Calculated properties

compound; space group; theory; remark; energy given off on taking up solid S [eV per S atom]
Co2C; Pnnm; r²SCAN; the crystal is unstable; 1.40